DFT results

- (10-10) Sc$_{4}$InN$_{3}$ surface (space group P6$_{3}$/mmc): DFT-r2SCAN surface energy σ 1.47 J/m^2
- (010) honeycomb Li$_{2}$IrO$_{3}$ surface, film thickness 8.4 Å: SevenNet-l3i5 (machine-learned potential) surface energy σ 1.76 J/m^2
- BeInAl2SiN5 (space group P1), (301) surface: DFT-r2SCAN (remark: may be polar) surface energy σ 2.01 J/m^2
- Y3C2 (space group P-3m1), (0001) surface: r2SCAN+rVV10 surface energy σ 0.67 J/m^2
- MgAl3GeN5 (space group C2221), (051) surface: DFT-r2SCAN surface energy σ 2.32 J/m^2
- Ta4C3SCl (space group R3m), (0001) surface: DFT-r2SCAN surface energy σ 0.07 J/m^2
- (101) Ba$_{5}$Al$_{6}$O$_{14}$ surface (space group Cmc2$_{1}$): DFT-r2SCAN surface energy σ 0.93 J/m^2
- (100) BaAuAl$_{2}$Ge surface (space group I4mm), film thickness 8.9 Å: DFT-r2SCAN surface energy σ 0.89 J/m^2
- (01-18) ZnGaPS surface (space group R3m): r2SCAN+rVV10 surface energy σ 0.87 J/m^2
- (100) Zn$_{2}$Ge$_{3}$O$_{8}$ surface (space group C2/c): DFT-r2SCAN surface energy σ 1.19 J/m^2
- (101) LaAuAl surface (space group Pnma), outermost layer La, subsurface LaAu: DFT-r2SCAN surface energy σ 0.82 J/m^2
- (111) CsCl-type LaHg surface (space group Pm-3m), outermost layer half a layer of Hg, subsurface La: DFT-r2SCAN surface energy σ 0.87 J/m^2
- (11-20) SrHgO$_{2}$ surface (space group R-3m), film thickness 11.5 Å: BLYP (remark: doubtful: it includes the strain energy of another functional's geometry) surface energy σ 0.43 J/m^2
- (001) Ca$_{2}$LaSbO$_{6}$ surface (space group P2$_{1}$/c), film thickness 8.2 Å: DFT-HSE06 (remark: doubtful: the cells may differ in a second way, such as a distortion that only some of them made, so their differences needn't come from the stated change) surface energy σ 1.15 J/m^2
- (101) Li$_{5}$Ga$_{2}$SbSe$_{8}$ surface (space group P-42m): r2SCAN+rVV10 (remark: perhaps lowered by a distortion) surface energy σ 0.49 J/m^2
- (110) VSiO$_{3}$ surface (space group C2/c), outermost layer O, subsurface V: r2SCAN+U surface energy σ 1.33 J/m^2
- (001) AuRuTe$_{4}$ surface (space group P2/m), outermost layer half a layer of Au, subsurface Te: r2SCAN+rVV10 surface energy σ 0.86 J/m^2
- (11-20) wurtsalt ZnZrN$_{2}$ surface, film thickness 6.5 Å: HISS (remark: doubtful: it includes the strain energy of another functional's geometry) surface energy σ 1.62 J/m^2
- MgHg8Cd7O16 (space group C2/m), (010) surface: DFT-r2SCAN surface energy σ 0.54 J/m^2
- (110) Ti$_{4}$Ta$_{4}$W$_{3}$ surface (space group C2/m), film thickness 13.4 Å: DFT-r2SCAN surface energy σ 2.72 J/m^2
- (21-30) Rb$_{2}$Te$_{2}$ surface (space group P-62m): r2SCAN+rVV10 (remark: may be polar) surface energy σ 0.28 J/m^2
- Ti4SiN3 (space group P63/mmc), (20-23) surface: DFT-r2SCAN surface energy σ 1.98 J/m^2
- NaLa12Ag3Ge4S28 (space group P3), (10-11) surface: DFT-r2SCAN (remark: may be polar) surface energy σ 0.74 J/m^2
- YSe2 (space group P21/c), (100) surface, ending in half a plane of Se over Y: DFT-r2SCAN surface energy σ 0.55 J/m^2
- (010) ordered Cd$_{0.8}$Zn$_{0.2}$Se$_{0.4}$Te$_{0.6}$ surface (space group Imm2), film thickness 6.6 Å: MACE-MPA-0 (machine-learned potential) surface energy σ 0.22 J/m^2
- YRh3Si2 (space group Imma), (110) surface, ending in half a plane of Rh over Si: DFT-r2SCAN surface energy σ 2.14 J/m^2
- CePtAl2 (space group Cmcm), (010) surface, ending in Ce over 2 Al: DFT-r2SCAN surface energy σ 1.15 J/m^2
- (110) CaNbO$_{3}$ surface (space group Pnma): DFT-PBEsol surface energy σ 1.29 J/m^2
- (01-18) Ge$_{5}$Te$_{6}$ surface (space group R-3m): r2SCAN+D4 (remark: perhaps lowered by a distortion) surface energy σ 0.29 J/m^2
- (0001) SrTh$_{3}$N$_{4}$ surface (space group R-3m): DFT-r2SCAN surface energy σ 1.09 J/m^2
- Pt3Ag2Au3B (space group P-62m), (10-10) surface: DFT-r2SCAN surface energy σ 0.74 J/m^2
- (112) K$_{4}$UO$_{2}$(PO$_{4}$)$_{2}$ surface (space group P4$_{2}$/nmc): DFT-r2SCAN surface energy σ 0.58 J/m^2